Computed values

calcium niobium oxide CaNb2O4 in Pbcm, No. 57, V_{Nb} defect, 4d position, fractional coordinates 0.16, 0.75, 0.25, optimal growth conditions for forming this defect
functional: r2SCAN with HSE06 band edges
defect formation energy of the -3 charge state for EF at the valence band edge: 5.79 eV

Si, Mg_{i} defect, Δμ at the growth limit of lowest defect ΔHf
functional: r2SCAN with HSE06 band edges
remark: further charges may be stable
defect formation energy of the +2 charge state for EF at the valence band edge: 1.01 eV
defect formation energy of the +1 charge state for EF at the valence band edge: 2.05 eV
defect formation energy of the 0 charge state for EF at the valence band edge: 3.17 eV

strontium beryllium oxide SrBe3O4 in P-62c, No. 190, H_{i} defect, Δμ at the growth limit of lowest defect ΔHf
functional: r2SCAN with HSE06 band edges
defect formation energy of the +1 charge state for EF at the valence band edge: -1.45 eV
defect formation energy of the -1 charge state for EF at the valence band edge: 4.77 eV

3R-CuScO2, Sc_{Cu} defect, Δμ at the growth limit of lowest defect ΔHf
functional: r2SCAN with HSE06 band edges
defect formation energy of the +2 charge state for EF at the valence band edge: 1.61 eV
defect formation energy of the +1 charge state for EF at the valence band edge: 3.73 eV
defect formation energy of the 0 charge state for EF at the valence band edge: 6.16 eV
defect formation energy of the -1 charge state for EF at the valence band edge: 9.05 eV
defect formation energy of the -2 charge state for EF at the valence band edge: 12.22 eV
defect formation energy of the -3 charge state for EF at the valence band edge: 15.86 eV